First-principles data

r²SCAN run on Cs4Np3O10 (I4/mmm) finished: unit cell volume (Z = 2) = 626.6 Å³
GGA-PBE run on CsH4IF4 (I-42m) finished: unit cell volume (20 atoms) = 556.2 Å³, volume per atom = 27.81 Å³
GGA-PBEsol run on lithium niobite (LiNbO2) finished: unit cell volume (Z = 2) = 75.22 Å³
r²SCAN run on CsSn2Ge3 (C2/m) finished: unit cell volume (24 atoms) = 680.9 Å³
CHGNet 0.3.0 (machine-learned potential) run on InVO4 (Cmmm) finished: unit cell volume = 140.6 Å³, number of formula units Z = 2, volume per atom = 11.72 Å³
r²SCAN+U run on K2MnV4O12 (P21/c) finished: unit cell volume (Z = 2) = 612.6 Å³
r²SCAN run on TaWC (P3m1) finished: unit cell volume = 39.27 Å³, number of atoms in the cell = 3
r²SCAN+rVV10 run on WFeGe (F-43m) finished: unit cell volume = 173.3 Å³, number of formula units Z = 4, volume per atom = 14.44 Å³